DFT results

compound & space group & case & method & remark & result \\
\hline
baddeleyite-type HfO2 & - & Nb_{Hf}-F_{O} associate & HSE & - & metastable (1-/0) acceptor level above the valence band 5.63 eV; metastable (1-/0) acceptor level below the conduction band 0.06 eV; metastable (2-/1-) double acceptor level above the valence band 5.61 eV; metastable (2-/1-) double acceptor level below the conduction band 0.08 eV \\
HfSiO4 & I41/amd & Si vacancy & HSE & v_Si can rearrange into a lower defect & metastable (2-/1-) double acceptor level above the valence band 3.51 eV; metastable (2-/1-) double acceptor level below the conduction band 3.73 eV; metastable (3-/2-) triple acceptor level above the valence band 2.73 eV; metastable (3-/2-) triple acceptor level below the conduction band 4.51 eV \\
ZrSiO4 & I4_1/amd, #141 & H_{i}-v_{O} associate & r²SCAN & the atom fills the vacancy & metastable (1+/2+) double donor level above the valence band -0.20 eV; metastable (0/1+) donor level above the valence band 4.64 eV \\
hafnium zirconium oxide (HfZrO4) & Pc, #7 & v_{Zr}-v_{O} associate, ordered alloy structure & HSE & - & metastable (2-/1-) double acceptor level above the valence band 1.36 eV; metastable (2-/1-) double acceptor level below the conduction band 4.23 eV; metastable (5-/4-) transition level above the valence band 5.57 eV; metastable (5-/4-) transition level below the conduction band 0.02 eV \\
cadmium telluride (CdTe) & - & H_{i} defect & r²SCAN & - & metastable (1-/0) acceptor level above the valence band 0.56 eV \\
bixbyite In2O3 & Ia-3, #206 & F_{i}-v_{In} associate & r²SCAN & v_In–F_i(-2) can rearrange into a lower defect; the host may rearrange around v_In–F_i(-2); v_In–F_i can rearrange into a lower defect & metastable (2-/1-) double acceptor level above the valence band 0.91 eV \\
beta-Si3N4 & P6_3/m, #176 & C_{Si} defect & PBE0 & - & metastable (1-/0) acceptor level above the valence band 4.70 eV; metastable (2-/1-) double acceptor level above the valence band 4.59 eV; metastable (3-/2-) triple acceptor level above the valence band 5.80 eV \\
indium gallium zinc oxide (InGaZnO4) & P2/m, #10 & v_{Zn}-Ga_{Zn} associate, ordered alloy structure & r²SCAN & the host may rearrange around Ga_Zn–v_Zn(+2); a lower state of Ga_Zn–v_Zn(+2) may be missing & metastable (1+/2+) double donor level above the valence band 0.07 eV \\
rutile TiO2 & P4_2/mnm, #136 & v_{O}-F_{O} associate & HSE & sensitive to the host's soft mode & metastable (1+/2+) double donor level above the valence band 3.07 eV; metastable (1+/2+) double donor level below the conduction band 0.32 eV \\
alpha-Al2O3 & R-3c, #167 & Cu_{i}-C_{O} associate & r²SCAN & a level of C_O–Cu_i may be missing & metastable (1+/2+) double donor level above the valence band 1.88 eV \\
β-Ga2O3 & C2/m, #12 & v_{Ga}-Be_{Ga} associate & PBE0 & Be_Ga–v_Ga can rearrange into a lower defect & metastable (2-/1-) double acceptor level above the valence band 2.04 eV \\
aluminum arsenide (AlAs) & - & O_{As}-O_{As} associate & HSE & - & metastable (1+/2+) double donor level above the valence band 0.70 eV; metastable (1+/2+) double donor level below the conduction band 1.39 eV \\
rutile SnO2 & - & Nb_{Sn}-N_{O} associate & r²SCAN & - & metastable (4+/5+) transition level above the valence band -0.53 eV; metastable (3+/4+) transition level above the valence band -0.45 eV; metastable (2+/3+) triple donor level above the valence band -0.07 eV; metastable (1+/2+) double donor level above the valence band -0.58 eV \\
zinc selenide (ZnSe) & - & v_{Zn}-Cl_{Se} associate & HSE & - & metastable (1-/0) acceptor level above the valence band 0.35 eV; metastable (1-/0) acceptor level below the conduction band 2.07 eV \\
cubic Y2O3 & Ia-3, #206 & v_{Y} defect & PBE0 & - & metastable (1-/0) acceptor level above the valence band 2.43 eV; metastable (2-/1-) double acceptor level above the valence band 2.13 eV; metastable (3-/2-) triple acceptor level above the valence band 1.96 eV \\
monoclinic ZrO2 & P2_1/c, #14 & Y_{Zr}-Cl_{O} associate & r²SCAN & the host may rearrange around Cl_O–Y_Zr(+2) & metastable (2+/3+) triple donor level above the valence band -0.37 eV; metastable (1+/2+) double donor level above the valence band 0.04 eV \\